crystal	space group	functional	result
Hf3Si3N8	P-6	MACE-MPA-0+D3(BJ) (machine-learned potential)	cell volume 183.9 Å³; number of atoms in the cell 14; volume per atom 13.13 Å³
AgMoO2F4	P-1	r²SCAN+U	cell volume (16 atoms) 234.1 Å³